r2SCAN predicts that AlP$_{3}$N$_{6}$ (space group Ia$\bar{3}$, No. 206) has a unit cell volume (80 atoms) of 655.2 Å³.

PBEsol predicts that AlInBi4Se8 (space group P2/m) (remark: doubtful: it relaxed to a cell whose proportions differ from the given one's by over 8%) has a unit cell volume of 363.0 Å³ and a number of formula units Z of 1.

PBE gives Ba$_{3}$HfZrO$_{7}$ (space group I4mm, No. 107) a unit cell volume (Z = 2) of 391.5 Å³.

HSE06 gives Ce$_{2}$GaAl$_{4}$Si (space group Amm2, No. 38) a unit cell volume of 309.5 Å³, a number of formula units Z of 2 and a volume per atom of 19.34 Å³.

r2SCAN predicts that SrCaIr$_{2}$ (space group Amm2, No. 38) has a unit cell volume of 210.7 Å³ and a number of formula units Z of 2.

PBE+D3 predicts that Cs$_{2}$Sn$_{2}$Cl$_{3}$Br$_{3}$ (space group Pmmm, No. 47) has a unit cell volume of 370.8 Å³ and a number of formula units Z of 1.

vdW-DF3-opt1 gives MgZnSeTe (space group R3m, No. 160) a unit cell volume (hexagonal axes, 12 atoms) of 329.4 Å³.

PBEsol predicts that Cs$_{2}$PdBi$_{2}$ (space group Cmcm, No. 63) has a unit cell volume (20 atoms) of 791.9 Å³.

PBEsol predicts that CdPt (space group P$\bar{6}$m2, No. 187) has a unit cell volume (2 atoms) of 33.55 Å³.

r2SCAN predicts that CaIrO3-type magnesium metagermanate has a unit cell volume (20 atoms) of 181.8 Å³.

r2SCAN predicts that tapiolite-(Mn) (manganese tantalate) has a unit cell volume of 211.5 Å³ and a number of formula units Z of 2.

LDA predicts that Pt$_{2}$CoAl$_{4}$ (space group P4/mmm, No. 123) has a unit cell volume of 100.7 Å³, a number of atoms in the cell of 7 and a volume per atom of 14.39 Å³.